crystal & space group & functional & result \\
\hline
V8Ru3Pd & P4/mmm & DFT-r2SCAN & cell volume V (Z = 1) 161.3 Å³ \\
Heusler Co2MnGa & Fm-3m & DFT-PBEsol & cell volume V 178.8 Å³; number of formula units Z 4 \\
TiCuB & Cmcm & r2SCAN-L & cell volume V (Z = 4) 130.7 Å³ \\
Tl2BeSnTe4 & I-42m & DFT-HSE06 & cell volume V 506.4 Å³; number of formula units Z 2 \\
Al2Cu2S3Te & C2 & DFT-PBEsol & cell volume V 319.9 Å³; number of atoms in the cell 16 \\
MoVSe4 & P-6m2 & PBE+D3(BJ) & cell volume V (Z = 1) 116.9 Å³ \\
I16LuO80Pr15 & C2 & DFT-r2SCAN & cell volume V 3315 Å³; number of atoms in the cell 224 \\
BaCu4Pt2 & I4/mmm & HSE03 & cell volume V 232.9 Å³; number of atoms in the cell 14 \\
InAl6P6As & R3m & DFT-r2SCAN & cell volume V (hexagonal axes) 905.9 Å³; number of atoms in the cell 42 \\
Co2HgTi & Fm-3m & DFT-PBEsol & cell volume V (Z = 4) 214.2 Å³ \\
Pb2ZrTiO6 & P4mm & DFT-PBEsol & cell volume V (10 atoms) 133.8 Å³; volume per atom 13.38 Å³ \\
alpha-calcium tetraborate & - & revPBE+D3 & cell volume V (96 atoms) 958.1 Å³ \\
wurtzite aluminum monophosphide & - & GFN1-xTB (tight binding) & cell volume V (4 atoms) 86.02 Å³ \\
ScMnSnN & P-6m2 & DFT-PBEsol & cell volume V 117.9 Å³; number of atoms in the cell 8 \\
HfPd10V & C2/m & DFT-PBEsol & cell volume V 352.9 Å³; number of formula units Z 2; volume per atom 14.71 Å³ \\
BaBF4I & F-43m & revPBE & cell volume V 597.7 Å³; number of formula units Z 4 \\